BaIn₅Y₄ (P4/mmm, #123)
functional: DFT-PBE
volume of the unit cell: 288.2 Å³
number of formula units Z: 1

FeNTi (P4/nmm, #129)
functional: rMS-RPBEl
volume of the unit cell (6 atoms): 63.15 Å³

CaGaO₆SrTa (I4̄, #82)
functional: DFT (LDA)
volume of the unit cell (Z = 2): 231.7 Å³

Cs₃O₂Ru (P4₂/mnm, #136)
functional: DFT (r2SCAN)
volume of the unit cell (12 atoms): 363.8 Å³